Task: estimate the DFT (r2SCAN) result for RbSrMg4 (F-43m).
Answer: unit cell volume (24 atoms) 808.2 Å³

Q: What does r2SCAN+rVV10 give for MnLaC (P4/nmm, #129)?
A: The volume of the conventional unit cell (Z = 2) is 104.4 Å³.

Task: estimate the rVV10 result for PtSeTe (C2/m, #12).
Answer: cell volume V 294.7 Å³ and number of formula units Z 4

Q: What does r2SCAN+D3(BJ) give for Hg5CdO6 (P-1, #2)?
A: The volume of the unit cell (Z = 1) is 186.5 Å³ and the volume per atom is 15.54 Å³.

Task: estimate the DFT (r2SCAN) result for Pt2MnGa (I4/mmm).
Answer: unit cell volume (Z = 2) 117.1 Å³

Q: What does DFT (r2SCAN) give for Rh5TaHf2 (Pbam, #55)?
A: The unit cell volume is 253.9 Å³, the number of formula units Z is 2 and the volume per atom is 15.87 Å³.

Task: estimate the r2SCAN+U result for rhombohedral perovskite CrLaO3.
Answer: volume of the unit cell (hexagonal axes, 30 atoms) 352.8 Å³ and volume per atom 11.76 Å³

Q: What does DFT-LDA give for TlNi2S2 (I4/mmm, #139)?
A: The conventional cell volume is 168.0 Å³, the number of atoms in the cell is 10 and the volume per atom is 16.80 Å³.

Q: What does r2SCAN+rVV10 give for RuIr2O7 (P42/mnm)?
A: The volume of the unit cell is 436.0 Å³ and the number of atoms in the cell is 40.

Task: estimate the DFT (PBEsol) result for AuIn2ScO6 (P-1, #2).
Answer: unit cell volume 120.6 Å³ and number of formula units Z 1

Task: estimate the DFT (r2SCAN) result for YB2C2 (I4/mcm, #140).
Answer: unit cell volume 408.0 Å³ and number of formula units Z 8

Task: estimate the PET-OMat-S (machine-learned potential) result for La2CrRu3P4 (P-4m2).
Answer: volume of the conventional unit cell 170.4 Å³ and number of atoms in the cell 10

Task: estimate the DFT (r2SCAN) result for LiF (R3m, #160).
Answer: volume of the unit cell (hexagonal axes) 504.4 Å³, number of formula units Z 27 and volume per atom 9.340 Å³

Task: estimate the PET-MAD-S 1.6 (machine-learned potential) result for ZnCdSSe (Pmm2, #25).
Answer: unit cell volume 95.65 Å³ and number of formula units Z 1

Task: estimate the DFT (r2SCAN) result for Li9Mn4Ge3O16 (R3).
Answer: cell volume (hexagonal axes, Z = 3) 837.1 Å³ and volume per atom 8.720 Å³

Task: estimate the r2SCAN+rVV10 result for SnThI6 (P-31c, #163).
Answer: cell volume (16 atoms) 694.9 Å³

Task: estimate the MS0 result for tetragonal SrHfO3 (I4/mcm).
Answer: unit cell volume (Z = 4) 272.2 Å³ and volume per atom 13.61 Å³

Q: What does DFT (r2SCAN) give for SnPtU (P-62m, #189)?
A: The unit cell volume (9 atoms) is 203.2 Å³.

Task: estimate the r2SCAN+rVV10 result for Ti2CoTe5 (P21/m, #11).
Answer: volume of the unit cell (Z = 2) 420.2 Å³

Q: What does DFT (r2SCAN) give for InZn2PN4 (I-4, #82)?
A: The volume of the conventional unit cell (16 atoms) is 184.8 Å³.

Q: What does r2SCAN+rVV10 give for C10H8HgI2N2S2 (C2/c)?
A: The conventional cell volume (Z = 4) is 1533 Å³.

Task: estimate the DFT (r2SCAN) result for InGe (Fd-3m).
Answer: unit-cell volume (16 atoms) 361.3 Å³

Task: estimate the PET-OMAD-S (machine-learned potential) result for AuCu2Sn (Ama2).
Answer: cell volume (Z = 4) 250.6 Å³

Task: estimate the rigid-ion Morse (force field) result for ordered CaZr0.5Ti0.5O3 (P4mm, #99) (remark: doubtful: it relaxed to a cell whose proportions differ from the given one's by over 8%).
Answer: cell volume V 127.5 Å³ and number of atoms in the cell 10

Q: What does r2SCAN+rVV10 give for Zr3TiZn2N2 (Pm)?
A: The conventional cell volume (8 atoms) is 120.4 Å³.

Q: What does RPBE give for Zn3P2S8 (P-4n2, #118)?
A: The unit cell volume is 610.5 Å³, the number of formula units Z is 2 and the volume per atom is 23.48 Å³.

Task: estimate the PET-MAD-S 1.6 (machine-learned potential) result for Hg2Au5Mg (I4/mmm, #139).
Answer: unit-cell volume (16 atoms) 297.8 Å³

Q: What does MACE-MPA-0 (machine-learned potential) give for TiNiSi4 (F222)?
A: The cell volume is 311.6 Å³ and the number of formula units Z is 4.

Task: estimate the SevenNet-0 (machine-learned potential) result for SnZrPb2O6 (P4mm, #99).
Answer: volume of the conventional unit cell 147.0 Å³ and number of atoms in the cell 10

Task: estimate the r2SCAN+rVV10 result for Pt4BaRb (F-43m, #216).
Answer: unit cell volume (24 atoms) 491.5 Å³ and volume per atom 20.48 Å³

Q: What does DFT (r2SCAN) give for Mg2Cd2S3Se (Cmm2)?
A: The unit cell volume is 396.8 Å³ and the number of formula units Z is 2.

Task: estimate the DFT (PBE) result for B2 AlRu.
Answer: conventional cell volume 27.09 Å³ and number of atoms in the cell 2